DFT results

With DFT (PBEsol), we obtain for Ga3Ni2Ca2 (space group C2/m) a conventional cell volume of 251.3 Å³ and a number of formula units Z of 2.

With SevenNet-0 (machine-learned potential), we obtain for Ba2ZnO3 (space group Immm) a unit cell volume (Z = 2) of 212.5 Å³.

With r²SCAN+rVV10, we obtain for AlAu3 (space group Immm) a cell volume V of 132.7 Å³ and a number of formula units Z of 2.

With r²SCAN+rVV10, we obtain for Mg2CuI5 (space group P2_1/m) a unit-cell volume (16 atoms) of 524.3 Å³.

Calculations on Hg2Mn3O5 (space group I4/mmm) with MACE-MPA-0 (machine-learned potential) yield a cell volume V (20 atoms) of 309.8 Å³ and a volume per atom of 15.49 Å³.

Calculations on Cd5MgS3Se3 (space group P3m1) with PET-MAD-S 1.6 (machine-learned potential) yield a cell volume (12 atoms) of 318.9 Å³.

With r²SCANh, we obtain for VMg2BiO6 (space group Cmcm) a cell volume (Z = 4) of 526.4 Å³.

With r²SCAN+rVV10, we obtain for AgY (space group Cmcm) a unit-cell volume (8 atoms) of 194.1 Å³.

Calculations on ZrCu2Cl6 (space group P-1) with r²SCAN+D4 yield a conventional cell volume of 204.3 Å³ and a number of formula units Z of 1.

Calculations on C19H16O2 (space group P-1) with r²SCAN+rVV10 yield a cell volume of 682.3 Å³ and a number of formula units Z of 2.

Calculations on VZr2N3 (space group P-6m2) with PET-MAD-S 1.6 (machine-learned potential) yield a volume of the unit cell of 66.64 Å³, a number of atoms in the cell of 6 and a volume per atom of 11.11 Å³.

With r2SCAN meta-GGA, we obtain for Rh3NiLa2 (space group R-3m) a unit cell volume (hexagonal axes, 18 atoms) of 324.4 Å³.